Within PBEsol+DMFT, the (001) face of tetragonal W2V [I4/mmm] (4.6 Å thin film) is found to have a coefficient of the T-linear term in the electronic heat capacity of 11.520 mJ/(mol K²).
Within DFT (r2SCAN), tetragonal PbPd2Lu2 [P4/mbm] is found to have an E above hull of 0.0 meV atom⁻¹, an E_coh per atom of 4.80 eV atom⁻¹, a total DOS at the Fermi energy of 0.52 per eV per atom, a bare electronic specific heat coefficient γ of 6.10 mJ/(mol K²), a crystal density of 12.01 g/cm³ and a ΔEf with SOC of -0.857 eV atom⁻¹.
trigonal WTaC [P3m1] was studied in DFT (r2SCAN), where its E above hull equals 98 meV atom⁻¹, its E_coh per atom equals 8.21 eV atom⁻¹, its total DOS at the Fermi energy equals 0.32 per eV per atom, its bare electronic specific heat coefficient γ equals 2.28 mJ/(mol K²), its crystal density equals 15.93 g/cm³ and its ΔEf with SOC equals -0.354 eV atom⁻¹.
Within r2SCAN+rVV10, a-In35.3Si3.9O60.8 (remark: a learned potential made the glass) is found to have a vibrational contribution to the entropy at room temperature of 2.62 k_B per atom and a zero point energy EZP of 64.8 meV atom⁻¹.
hexagonal IrRu3 [P63/mmc] was studied in PBEsol+DMFT, where its coefficient of the T-linear term in the electronic heat capacity equals 8.392 mJ/(mol K²).
Within DFT (r2SCAN), LaRh2Sb [R-3m] is found to have an E above hull of 51 meV atom⁻¹, an E_coh per atom of 5.16 eV atom⁻¹, a total DOS at the Fermi energy of 0.70 per eV per atom, a bare electronic specific heat coefficient γ of 6.56 mJ/(mol K²), a crystal density of 8.93 g/cm³ and a ΔEf with SOC of -0.814 eV atom⁻¹.
Hf3Co8Cu [R3m] was studied in PBEsol+DMFT, where its coefficient of the T-linear term in the electronic heat capacity equals 44.87 mJ/(mol K²).
Within DFT (r2SCAN), DyCo2B2 [I4/mmm] is found to have an E above hull of 0.0 meV atom⁻¹, a total DOS at the Fermi energy of 0.28 per eV per atom, a bare electronic specific heat coefficient γ of 3.30 mJ/(mol K²) and a crystal density of 8.61 g/cm³.
Within PBEsol+DMFT, Hf3Mo2Pd [P4/mmm] (on the lattice of Nb3Mo2Pd) is found to have a coefficient of the T-linear term in the electronic heat capacity of 11.628 mJ/(mol K²).
triclinic In2CuSeS3 [P1] was studied in DFT (r2SCAN), where its S_vib at 50 K equals 39.2 J/(mol K), its S_vib at 100 K equals 95.9 J/(mol K), its S_vib at 200 K equals 186.2 J/(mol K), its S_vib at 298 K equals 249.2 J/(mol K), its S_vib at 600 K equals 366.1 J/(mol K) and its S_vib at 1000 K equals 454.3 J/(mol K).
monoclinic Ni2Co2Ru [C2/m] was studied in PBEsol+DMFT, where its coefficient of the T-linear term in the electronic heat capacity equals 62.25 mJ/(mol K²).
Within DFT (r2SCAN), ScRuSn [P4/nmm] is found to have an E above hull of 59 meV atom⁻¹, an E_coh per atom of 5.13 eV atom⁻¹, a total DOS at the Fermi energy of 0.61 per eV per atom, a bare electronic specific heat coefficient γ of 4.35 mJ/(mol K²), a crystal density of 7.14 g/cm³ and a ΔEf with SOC of -0.597 eV atom⁻¹.